DFT results

According to r²SCAN, Sr3Si2B6O16 in P-1 (at 600 K) has a lattice thermal conductivity (a) of 3.1 W/(m K), a lattice thermal conductivity (b) of 1.8 W/(m K) and a lattice thermal conductivity (c) of 3.6 W/(m K).
According to r²SCAN, MgBe$_{2}$As$_{2}$ in P$\bar{3}$m1 (temperature: 300 K) has a lattice thermal conductivity of 12 W/(m K), an isotopically pure lattice thermal conductivity of 12 W/(m K), a lattice thermal conductivity in 100 nm grains of 8.5 W/(m K), a lattice thermal diffusivity of 5.2 mm²/s, an isochoric heat capacity of 2.23 MJ/(m³ K) and a heat capacity weighted anharmonic linewidth percent of frequency of 1.2.
According to r²SCAN, GeSi3 in P-4m2 (at 300 K) has a lattice thermal conductivity of 85 W/(m K), an isotopically pure lattice thermal conductivity of 95 W/(m K), a lattice thermal conductivity in 100 nm grains of 22 W/(m K), a lattice thermal diffusivity of 51 mm²/s, an isochoric heat capacity of 1.65 MJ/(m³ K) and a heat capacity weighted anharmonic linewidth percent of frequency of 0.34. As measured, Si0.75Ge0.25 (alloy, amorphous) has a thermal conductivity of 0.76 W/(m K) (film, differential 3-omega).
According to r²SCAN, zirconium disilicide in Cmcm (temperature: 600 K) (remark: metallic, and in good metals electrons carry most of the heat; by r2SCAN, their part is 43 W/(m K) at 300 K; the lattice part leaves out scattering by electrons, so may be too high) has a lattice thermal conductivity (a) of 12 W/(m K), a lattice thermal conductivity (b) of 6.4 W/(m K) and a lattice thermal conductivity (c) of 14 W/(m K).
At the r2SCAN+rVV10 level, Cs$_{2}$Pt$_{3}$S$_{4}$ in Fmmm (temperature: 300 K) shows a lattice thermal conductivity (a) of 5.1 W/(m K), a lattice thermal conductivity (b) of 4.6 W/(m K) and a lattice thermal conductivity (c) of 0.62 W/(m K).
According to r²SCAN, 14H-carborundum in P3m1 (temperature: 300 K) has a lattice thermal conductivity of 340 W/(m K), an isotopically pure lattice thermal conductivity of 380 W/(m K), a lattice thermal conductivity in 100 nm grains of 83 W/(m K), a lattice thermal diffusivity of 160 mm²/s, an isochoric heat capacity of 2.14 MJ/(m³ K) and a heat capacity weighted anharmonic linewidth percent of frequency of 0.14. Experiment gives SiC (4H, P63mc) a thermal conductivity of 4.9 W/(cm K), or 490 W/(m K) (very high purity, lightly n-type).
According to r²SCAN, PdSi4P4 in P1 (at 600 K) has a lattice thermal conductivity (a) of 5.2 W/(m K), a lattice thermal conductivity (b) of 5.2 W/(m K) and a lattice thermal conductivity (c) of 6.0 W/(m K).
According to r²SCAN, GeSi$_{2}$S$_{6}$ in C2/c (temperature: 300 K) has a lattice thermal conductivity of 3.0 W/(m K), an isotopically pure lattice thermal conductivity of 3.1 W/(m K), a lattice thermal conductivity in 100 nm grains of 2.1 W/(m K), a lattice thermal diffusivity of 2.0 mm²/s, an isochoric heat capacity of 1.52 MJ/(m³ K) and a heat capacity weighted anharmonic linewidth percent of frequency of 1.4.
According to r²SCAN, paraelectric tin hypothiodiphosphate (temperature: 300 K) has a lattice thermal conductivity of 0.49 W/(m K), an isotopically pure lattice thermal conductivity of 0.49 W/(m K), a lattice thermal conductivity in 100 nm grains of 0.44 W/(m K), a lattice thermal diffusivity of 0.32 mm²/s, an isochoric heat capacity of 1.50 MJ/(m³ K) and a heat capacity weighted anharmonic linewidth percent of frequency of 6.7. Experiment gives Sn2P2S6 (Pc) a thermal conductivity of 0.5 W/(m K) (single crystal, 298 K, component along Cartesian axis 1).
According to r2SCAN+U, SrMnSbO$_{6}$ in P312 (temperature: 600 K) has a lattice thermal conductivity (a) of 1.7 W/(m K), a lattice thermal conductivity (b) of 1.7 W/(m K) and a lattice thermal conductivity (c) of 1.3 W/(m K).
At the r²SCAN level, SrGe$_{2}$O$_{5}$ in P$\bar{1}$ (temperature: 600 K) shows a lattice thermal conductivity of 2.7 W/(m K), an isotopically pure lattice thermal conductivity of 2.7 W/(m K), a lattice thermal conductivity in 100 nm grains of 2.4 W/(m K), a lattice thermal diffusivity of 0.86 mm²/s, an isochoric heat capacity of 3.17 MJ/(m³ K) and a heat capacity weighted anharmonic linewidth percent of frequency of 4.6.
At the r2SCAN+rVV10 level, RbEuI$_{3}$ in Cmcm (temperature: 300 K) shows a lattice thermal conductivity of 0.49 W/(m K), an isotopically pure lattice thermal conductivity of 0.49 W/(m K), a lattice thermal conductivity in 100 nm grains of 0.44 W/(m K), a lattice thermal diffusivity of 0.52 mm²/s, an isochoric heat capacity of 0.94 MJ/(m³ K) and a heat capacity weighted anharmonic linewidth percent of frequency of 5.6.
According to r²SCAN, SnGeO$_{4}$ in Cmmm (temperature: 600 K) has a lattice thermal conductivity of 15 W/(m K), an isotopically pure lattice thermal conductivity of 15 W/(m K), a lattice thermal conductivity in 100 nm grains of 10 W/(m K), a lattice thermal diffusivity of 4.2 mm²/s, an isochoric heat capacity of 3.53 MJ/(m³ K) and a heat capacity weighted anharmonic linewidth percent of frequency of 2.5.
At the r2SCAN+rVV10 level, ZrSnO$_{3}$ in R$\bar{3}$ (temperature: 300 K) shows a lattice thermal conductivity of 11 W/(m K), an isotopically pure lattice thermal conductivity of 11 W/(m K), a lattice thermal conductivity in 100 nm grains of 5.0 W/(m K), a lattice thermal diffusivity of 5.7 mm²/s, an isochoric heat capacity of 1.94 MJ/(m³ K) and a heat capacity weighted anharmonic linewidth percent of frequency of 2.1.
At the r²SCAN level, lead(IV) oxide in I4$_{1}$/amd (temperature: 300 K) shows a lattice thermal conductivity (a) of 5.5 W/(m K), a lattice thermal conductivity (b) of 5.5 W/(m K) and a lattice thermal conductivity (c) of 2.7 W/(m K).
According to r2SCAN+rVV10, ZnMnGa$_{4}$Se$_{8}$ in P$\bar{4}$ (temperature: 600 K) has a lattice thermal conductivity (a) of 2.9 W/(m K), a lattice thermal conductivity (b) of 2.9 W/(m K) and a lattice thermal conductivity (c) of 3.7 W/(m K).
According to r2SCAN+rVV10, NaAcS$_{2}$ in I4$_{1}$/amd (temperature: 300 K) has a lattice thermal conductivity of 2.1 W/(m K), an isotopically pure lattice thermal conductivity of 2.1 W/(m K), a lattice thermal conductivity in 100 nm grains of 1.3 W/(m K), a lattice thermal diffusivity of 1.5 mm²/s, an isochoric heat capacity of 1.44 MJ/(m³ K) and a heat capacity weighted anharmonic linewidth percent of frequency of 6.0.
At the r2SCAN+U level, Sr$_{4}$CoSbO$_{8}$ in Cmmm (temperature: 300 K) shows a lattice thermal conductivity of 1.8 W/(m K), an isotopically pure lattice thermal conductivity of 1.8 W/(m K), a lattice thermal conductivity in 100 nm grains of 1.6 W/(m K), a lattice thermal diffusivity of 0.74 mm²/s, an isochoric heat capacity of 2.44 MJ/(m³ K) and a heat capacity weighted anharmonic linewidth percent of frequency of 6.3.
According to r²SCAN, LaPS in Pnma (at 600 K) has a lattice thermal conductivity of 2.5 W/(m K), an isotopically pure lattice thermal conductivity of 2.5 W/(m K), a lattice thermal conductivity in 100 nm grains of 2.0 W/(m K), a lattice thermal diffusivity of 1.5 mm²/s, an isochoric heat capacity of 1.73 MJ/(m³ K) and a heat capacity weighted anharmonic linewidth percent of frequency of 2.5.
According to r²SCAN, CaMg$_{2}$Se$_{3}$ in Immm (temperature: 300 K) has a lattice thermal conductivity (a) of 3.5 W/(m K), a lattice thermal conductivity (b) of 3.2 W/(m K) and a lattice thermal conductivity (c) of 2.5 W/(m K).
At the r2SCAN+rVV10 level, PtSeS in P2$_{1}$/m (temperature: 300 K) shows a lattice thermal conductivity (a) of 2.9 W/(m K), a lattice thermal conductivity (b) of 78 W/(m K) and a lattice thermal conductivity (c) of 67 W/(m K).
At the r²SCAN level, inverse spinel CuGa2O4 in Imma (at 600 K) shows a lattice thermal conductivity (a) of 12 W/(m K), a lattice thermal conductivity (b) of 12 W/(m K) and a lattice thermal conductivity (c) of 7.3 W/(m K).
According to r2SCAN+U, CsCrP2O7 in P21/c (at 600 K) has a lattice thermal conductivity (a) of 1.1 W/(m K), a lattice thermal conductivity (b) of 1.1 W/(m K) and a lattice thermal conductivity (c) of 1.3 W/(m K).
At the r2SCAN+U level, rhombohedral double perovskite Sr$_{2}$CrOsO$_{6}$ (temperature: 300 K) shows a lattice thermal conductivity (a) of 3.6 W/(m K), a lattice thermal conductivity (b) of 3.6 W/(m K) and a lattice thermal conductivity (c) of 3.9 W/(m K).
At the r2SCAN+rVV10 level, potassium tetrathiophosphate in Pnma (temperature: 300 K) shows a lattice thermal conductivity (a) of 0.59 W/(m K), a lattice thermal conductivity (b) of 0.72 W/(m K) and a lattice thermal conductivity (c) of 0.51 W/(m K).
According to r²SCAN, K$_{2}$CdAu$_{4}$S$_{4}$ in Ibam (temperature: 300 K) has a lattice thermal conductivity of 0.45 W/(m K), an isotopically pure lattice thermal conductivity of 0.45 W/(m K), a lattice thermal conductivity in 100 nm grains of 0.39 W/(m K), a lattice thermal diffusivity of 0.29 mm²/s, an isochoric heat capacity of 1.55 MJ/(m³ K) and a heat capacity weighted anharmonic linewidth percent of frequency of 4.7.
At the r²SCAN level, aluminogermanate sodalite Na$_{4}$Al$_{3}$Ge$_{3}$O$_{12}$Br (temperature: 600 K) shows a lattice thermal conductivity of 2.0 W/(m K), an isotopically pure lattice thermal conductivity of 2.0 W/(m K), a lattice thermal conductivity in 100 nm grains of 1.5 W/(m K), a lattice thermal diffusivity of 0.88 mm²/s, an isochoric heat capacity of 2.30 MJ/(m³ K) and a heat capacity weighted anharmonic linewidth percent of frequency of 5.3.
At the r²SCAN level, BiAlRhO$_{6}$ in P$\bar{3}$1c (temperature: 300 K) shows a lattice thermal conductivity of 12 W/(m K), an isotopically pure lattice thermal conductivity of 12 W/(m K), a lattice thermal conductivity in 100 nm grains of 6.7 W/(m K), a lattice thermal diffusivity of 4.4 mm²/s, an isochoric heat capacity of 2.80 MJ/(m³ K) and a heat capacity weighted anharmonic linewidth percent of frequency of 1.1.
According to r²SCAN, Y2Pd2O5 in P42/m (at 300 K) has a lattice thermal conductivity of 7.3 W/(m K), an isotopically pure lattice thermal conductivity of 7.4 W/(m K), a lattice thermal conductivity in 100 nm grains of 4.7 W/(m K), a lattice thermal diffusivity of 2.8 mm²/s, an isochoric heat capacity of 2.64 MJ/(m³ K) and a heat capacity weighted anharmonic linewidth percent of frequency of 1.7.
At the r2SCAN+U+rVV10 level, CoMoTeO$_{6}$ in P2$_{1}$2$_{1}$2 (temperature: 300 K) shows a lattice thermal conductivity (b) of 3.5 W/(m K).
According to r²SCAN, BaCa2F6 in C2/m (at 300 K) has a lattice thermal conductivity (a) of 1.2 W/(m K), a lattice thermal conductivity (b) of 2.1 W/(m K) and a lattice thermal conductivity (c) of 1.4 W/(m K).
According to r²SCAN, LiEuO$_{2}$ in Pnma (temperature: 300 K) has a lattice thermal conductivity (a) of 3.3 W/(m K), a lattice thermal conductivity (b) of 3.6 W/(m K) and a lattice thermal conductivity (c) of 2.9 W/(m K).